Simulation summary

r²SCAN with spin–orbit coupling predicts that Ti2NbCo9 (space group R-3m) has a magnetocrystalline anisotropy constant of 0.68 MJ/m³, a magnetocrystalline anisotropy energy of 0.070 meV per magnetic atom, a magnetocrystalline anisotropy field μ₀H_A of 2.0 T, a magnetic hardness parameter κ of 1.06, an upper bound on (BH)_max of 151 kJ/m³ and a magnetic polarization J (spin only) of 0.87 T. r²SCAN with spin–orbit coupling gives tetragonal ScTiCo4Al2 (space group P4/mmm, no. 123) a magnetocrystalline anisotropy constant of 0.021 MJ/m³ and a magnetocrystalline anisotropy energy of 0.0033 meV per magnetic atom. r²SCAN with spin–orbit coupling gives rhombohedral Ag2Mn(BO3)2 (space group R-3, no. 148) a magnetocrystalline anisotropy constant of -0.033 MJ/m³ and a magnetocrystalline anisotropy energy of -0.024 meV per magnetic atom. r²SCAN with spin–orbit coupling predicts that tetragonal Sc2CoPd (space group P4/mmm, no. 123) has a magnetocrystalline anisotropy constant of 0.14 MJ/m³. r²SCAN with spin–orbit coupling gives TiCo2Sn2 (space group Pmmn) a magnetocrystalline anisotropy constant of 0.010 MJ/m³, a magnetocrystalline anisotropy energy of 0.0051 meV per magnetic atom and a magnetic polarization J (spin only) of 0.10 T. r²SCAN with spin–orbit coupling predicts that hexagonal Mn4InSnC2 (space group P-6m2, no. 187) has a magnetocrystalline anisotropy constant of 0.43 MJ/m³ and a magnetocrystalline anisotropy energy of 0.071 meV per magnetic atom. r²SCAN with spin–orbit coupling gives rhombohedral MnIn2GeO6 (space group R3, no. 146) a magnetocrystalline anisotropy constant of 0.022 MJ/m³ and a magnetocrystalline anisotropy energy of 0.016 meV per magnetic atom. r²SCAN with spin–orbit coupling predicts that tetragonal LaMnCuSi2 (space group I-4m2, no. 119) has a magnetocrystalline anisotropy constant of -0.45 MJ/m³, a magnetocrystalline anisotropy energy of -0.25 meV per magnetic atom and a magnetic polarization J (spin only) of 0.51 T. r²SCAN with spin–orbit coupling gives tetragonal V2MoAu (space group P4/nmm, no. 129) a magnetocrystalline anisotropy constant of 0.14 MJ/m³ and a magnetocrystalline anisotropy energy of 0.053 meV per magnetic atom. r²SCAN with spin–orbit coupling predicts that orthorhombic YMoFe11 (space group Imm2, no. 44) has a magnetocrystalline anisotropy constant of 0.91 MJ/m³, a magnetocrystalline anisotropy energy of 0.090 meV per magnetic atom, a magnetocrystalline anisotropy field μ₀H_A of 1.3 T, a magnetic hardness parameter κ of 0.62, an upper bound on (BH)_max of 603 kJ/m³ and a magnetic polarization J (spin only) of 1.74 T. As measured, YMoFe11 (tetragonal, I4/mmm) has a saturation magnetisation of 1.12 T. r²SCAN with spin–orbit coupling gives orthorhombic YMn2C2 (space group Fddd, no. 70) a magnetocrystalline anisotropy constant of 0.46 MJ/m³. r²SCAN with spin–orbit coupling gives ScNi2Pd (space group P4/mmm) a magnetocrystalline anisotropy constant of -0.095 MJ/m³ and a magnetic polarization J (spin only) of 0.12 T. r²SCAN with spin–orbit coupling predicts that YMnB (space group P4/nmm) has a magnetocrystalline anisotropy constant of 0.68 MJ/m³, a magnetocrystalline anisotropy energy of 0.21 meV per magnetic atom, a magnetocrystalline anisotropy field μ₀H_A of 3.6 T, a magnetic hardness parameter κ of 1.94, an upper bound on (BH)_max of 45 kJ/m³ and a magnetic polarization J (spin only) of 0.48 T. r²SCAN with spin–orbit coupling gives tetragonal Fe3Pd12Ga (space group P4/mmm, no. 123) a magnetocrystalline anisotropy constant of -0.12 MJ/m³ and a magnetic polarization J (spin only) of 0.68 T. r²SCAN with spin–orbit coupling predicts that rhombohedral Fe2ZnC (space group R3m, no. 160) has a magnetocrystalline anisotropy constant of -0.56 MJ/m³, a magnetocrystalline anisotropy energy of -0.074 meV per magnetic atom and a magnetic polarization J (spin only) of 0.87 T. r²SCAN with spin–orbit coupling predicts that monoclinic Fe8Co2Ge (space group C2/m, no. 12) has a magnetocrystalline anisotropy constant of 1.25 MJ/m³, a magnetocrystalline anisotropy energy of 0.10 meV per magnetic atom, a magnetocrystalline anisotropy field μ₀H_A of 1.4 T, a magnetic hardness parameter κ of 0.56, an upper bound on (BH)_max of 1002 kJ/m³ and a magnetic polarization J (spin only) of 2.24 T. r²SCAN with spin–orbit coupling gives tetragonal Ti2MnSi2 (space group P4/mbm, no. 127) a magnetocrystalline anisotropy constant of 0.35 MJ/m³, a magnetocrystalline anisotropy energy of 0.16 meV per magnetic atom, a magnetocrystalline anisotropy field μ₀H_A of 2.5 T, a magnetic hardness parameter κ of 1.90, an upper bound on (BH)_max of 24 kJ/m³ and a magnetic polarization J (spin only) of 0.35 T. r²SCAN with spin–orbit coupling predicts that tetragonal LaMn2Ge2 (space group I4/mmm, no. 139) has a magnetocrystalline anisotropy constant of 0.63 MJ/m³. When it is measured, the magnetic anisotropy constant is 0.225 MJ/m³ (single crystal, 0 K, magnetization). r²SCAN with spin–orbit coupling predicts that monoclinic NiPtZn (space group C2/m, no. 12) has a magnetocrystalline anisotropy constant of 2.23 MJ/m³, a magnetocrystalline anisotropy energy of 1.1 meV per magnetic atom and a magnetic polarization J (spin only) of 0.18 T. r²SCAN with spin–orbit coupling predicts that MoPt12In3 (space group P4/mmm) has a magnetocrystalline anisotropy constant of 0.19 MJ/m³. r²SCAN with spin–orbit coupling gives orthorhombic BaSrMnTe3 (space group Cmcm, no. 63) a magnetocrystalline anisotropy constant of 0.10 MJ/m³ and a magnetocrystalline anisotropy energy of 0.14 meV per magnetic atom. r²SCAN with spin–orbit coupling gives KCr(SeO4)2 (space group C2/m) a magnetocrystalline anisotropy constant of 0.027 MJ/m³ and a magnetocrystalline anisotropy energy of 0.029 meV per magnetic atom. r²SCAN with spin–orbit coupling gives TiTaCo2 (space group P4/mmm) a magnetocrystalline anisotropy constant of -3.80 MJ/m³, a magnetocrystalline anisotropy energy of -0.66 meV per magnetic atom and a magnetic polarization J (spin only) of 0.59 T. r²SCAN with spin–orbit coupling gives monoclinic LiCr5Se8 (space group Cm, no. 8) a magnetocrystalline anisotropy constant of 0.038 MJ/m³, a magnetocrystalline anisotropy energy of 0.015 meV per magnetic atom and a magnetic polarization J (spin only) of 0.56 T.